Computed values

When Fe substituting for Ta (site 3 of 3) in alpha-Ta5Si3 (I4/mcm) (10% Fe) is calculated with HISS, the DOS near E$_F$ (about ±0.4 eV) is 0.263 states/eV per atom, the spin polarization P close to the Fermi level is 4.22 %, the net μ$_{spin}$ per cell is 3.573 μB and the maximum local spin moment is 3.349 μB.
When CsRbNa2Cl4 (P2/m) is calculated with r²SCAN+rVV10, the E$_{form}$ is -2.17 eV/atom.
We ran PBEsol on Pt$_3$Rh (Pm$\bar{3}$m, No. 221) (at p = 2 GPa) and found that its softest optical mode frequency at q = 0 (negative if unstable) is 134.3 1/cm.
When TiNbS$_4$ (P$\bar{3}$m1, No. 164) is calculated with r²SCAN+rVV10, the E$_{form}$ is -1.35 eV/atom.
When Sc$_2$Zr$_3$Ir$_3$Cu$_2$Sn$_2$Sb$_3$ (R3m, No. 160) is calculated with r²SCANh, the calculated energy band gap is 1.18 eV.
When ScZr$_2$Zn (I4/mmm, No. 139) is calculated with r2SCAN (remark: metallic, and in good metals electrons carry most of the heat), the K/G is 1.88, the speed of longitudinal sound waves is 5.06 km/s, the S-wave velocity V$_S$ is 2.82 km/s, the mean sound velocity v$_m$ is 3.14 km/s, the θ$_D$ is 339 K and the minimum lattice thermal conductivity κ$_{min}$ is 0.78 W/(m·K).
When PuGa (Immm, No. 71) is calculated with r2SCAN, the Im(ε) at 633 nm is 24.
We ran HSE06 on MnSn$_2$TeO$_8$ (Cmmm, No. 65) and found that its calculated energy band gap is 0.00 eV.
When Ca2PdPt3Ga4 (P-4m2) is calculated with r2SCAN, the real dielectric function ε$_1$(633 nm) is -13 and the Im(ε) at 633 nm is 14.
We ran optB88-vdW on RuNiSi (P4/nmm) and found that its DOS near E$_F$ (about ±0.2 eV) is 1.115 states/eV per atom, its spin polarization P close to the Fermi level is -24.72 % and its maximum local spin moment is 0.572 μB.
We ran r²SCAN+rVV10 on amorphous bismuth lanthanum tungsten tellurium oxide (Bi$_{0.41}$La$_{0.3}$W$_{0.19}$Te$_{0.1}$O$_{1.835}$) (remark: a learned potential made the glass) and found that its harmonic lattice specific heat C$_V$ at 500 K is 0.316 J/g·K and its harmonic lattice specific heat C$_V$ at 600 K is 0.324 J/g·K.
We ran LDA on Ba$_2$Y$_2$O$_5$ (P2$_1$/c, No. 14) (remark: doubtful: it includes the strain energy of another functional's geometry) and found that its E$_{form}$ is -3.17 eV/atom.
When Mg6ZnBi (Amm2) is calculated with r2SCAN, the electric field gradient V$_{zz}$ at Zn is 4.10 ×10²¹ V/m², the EFG asymmetry parameter η at the Zn site is 0.27, the Zn quadrupolar coupling magnitude is 12.1 MHz, the highest pure quadrupole resonance frequency of zinc is 3.58 MHz, the electric field gradient V$_{zz}$ at Bi is -7.31 ×10²¹ V/m² and the EFG asymmetry parameter η at the Bi site is 0.25.
We ran PBEsol on Ta$_3$Co$_4$Ge$_2$Si$_2$ (Immm, No. 71) (keeping the Zr$_3$Co$_4$Ge$_2$Si$_2$ lattice) and found that its DOS near E$_F$ (about ±0.4 eV) is 0.599 states/eV per atom, its modulus of rigidity (Hill average) is 92.38 GPa, its Young's modulus (Voigt–Reuss–Hill average) is 232.4 GPa, its Voigt-Reuss-Hill Poisson ratio ν$_{VRH}$ is 0.258, its polycrystalline longitudinal sound velocity is 5.192 km/s and its transverse acoustic velocity v$_T$ in polycrystalline form is 2.965 km/s.
When Ta$_3$AsP$_6$O$_{24}$ (R3, No. 146) is calculated with r2SCAN, the ΔE$_{hull}$ is 0.0 meV/atom, the cohesion energy is 5.91 eV/atom, the crystal density is 4.08 g/cm3 and the formation enthalpy with spin-orbit coupling is -2.516 eV/atom.
When holes in the valence band of BaCdSbF (P4/nmm, No. 129) is calculated with r²SCAN + SOC (remark: The undoped crystal's own electrons and holes change the coefficient by 10 μV/K or more up to 10¹⁹ per cm³ at 600 K and up to 10¹⁹ at 900 K, and the second set's often at heavier doping and lower temperature too. Those values, of which some even have their sign reversed, hang on the gap, and on giving electrons and holes the same relaxation time. r2SCAN usually makes a gap too narrow. HSE06 gives these bands a gap of 0.65 eV), the maximum power factor per unit relaxation time (PF/τ) for Seebeck magnitudes ≥ 100 μV/K at 600 K is 13 ×10¹⁰ W/(m K² s) and the maximum power factor per unit relaxation time (PF/τ) for Seebeck magnitudes ≥ 100 μV/K at 900 K is 31 ×10¹⁰ W/(m K² s).